Simulation summary

[HSE06+SOC] BMg2O5Sc (Pbam, orthorhombic), holes in the valence band: thermoelectric power at 300 K and a carrier density of 1e+18 cm⁻³ = 675 uV/K, thermoelectric power at 300 K and a carrier density of 1e+19 cm⁻³ = 477 uV/K, thermoelectric power at 300 K and a carrier density of 1e+20 cm⁻³ = 282 uV/K, thermoelectric power at 300 K and a carrier density of 1e+21 cm⁻³ = 104 uV/K
[r2SCAN+SOC] N4WZn3 (I-42m, tetragonal), holes in the valence band: thermoelectric power at 300 K and a carrier density of 1e+18 cm⁻³ = 673 uV/K, thermoelectric power at 300 K and a carrier density of 1e+19 cm⁻³ = 475 uV/K, thermoelectric power at 300 K and a carrier density of 1e+20 cm⁻³ = 284 uV/K, thermoelectric power at 300 K and a carrier density of 1e+21 cm⁻³ = 115 uV/K